Calculated properties

| Formula | Space group | Method | Result |
|---|---|---|---|
| ZrAgSi2 | P4/nmm | r²SCAN | unit cell volume (8 atoms) 136.0 Å³ |
| GeO2Sn | Pc, #7 | rev-vdW-DF2 | unit cell volume (8 atoms) 142.6 Å³; volume per atom 17.83 Å³ |
| MnNbO6P2 | P2_1/c, #14 | r²SCAN+U+rVV10 | unit cell volume 1022 Å³; number of atoms in the cell 80 |
| O8Ta3W | Cmmm, #65 | PET-OMAD-S (machine-learned potential) | unit cell volume (Z = 2) 276.1 Å³; volume per atom 11.50 Å³ |